{"formula": "Pa14Ni8Cu42Al", "sg": "P-6", "xc": "r2SCAN", "cell volume (Z = 1) [Å³]": 964.6}
{"formula": "CsMg4BiSb2", "sg": "P4/mmm", "xc": "r²SCAN+rVV10", "cell volume [Å³]": 258.6, "number of atoms in the cell": 8}
{"formula": "NaBiSn2O6", "sg": "P4/mmm, tetragonal", "xc": "SevenNet-l3i5+D3(BJ) (machine-learned potential)", "cell volume [Å³]": 132.7, "number of formula units Z": 1}
{"formula": "calcium disulfide", "sg": "Immm, orthorhombic", "xc": "PBEsol+D3(BJ)", "cell volume [Å³]": 129.6, "number of formula units Z": 2}
{"formula": "CaTlN", "sg": "P4/nmm, tetragonal", "xc": "r2SCAN", "cell volume [Å³]": 116.0, "number of atoms in the cell": 6}
{"formula": "Ni2SnIn", "sg": "P4/mmm", "xc": "HSE06", "cell volume [Å³]": 60.76, "number of formula units Z": 1}
{"formula": "LiTaN2", "sg": "I41/amd, tetragonal", "xc": "r²SCAN+rVV10", "cell volume [Å³]": 159.4, "number of formula units Z": 4, "volume per atom [Å³]": 9.960}
{"formula": "B4PN3", "sg": "P-43m, cubic", "xc": "GFN1-xTB (tight binding)", "cell volume [Å³]": 59.06, "number of formula units Z": 1}
{"formula": "silicon carbide", "sg": "P3m1, trigonal", "xc": "rev-vdW-DF2", "cell volume [Å³]": 66.56, "number of atoms in the cell": 6, "volume per atom [Å³]": 11.09}
{"formula": "Pt4Pd3NiSi8", "sg": "Pm, monoclinic", "xc": "PBEsol", "cell volume (16 atoms) [Å³]": 230.3}
{"formula": "Cd3W(H2PO3)8·4H2O", "sg": "P1", "xc": "r²SCAN+rVV10", "cell volume (Z = 1) [Å³]": 640.0}
{"formula": "Ni3Si", "sg": "Pm-3m", "xc": "vdW-DF-C09", "cell volume [Å³]": 41.75, "number of atoms in the cell": 4}